{"formula": "HgGa4As4Se", "sg": "R3m", "case": "calculated at 300 K", "xc": "r2SCAN+rVV10", "frequency below which heat is carried in 100 nm grains (50%) [cm-1]": 80, "frequency below which heat is carried in 100 nm grains (90%) [cm-1]": 159}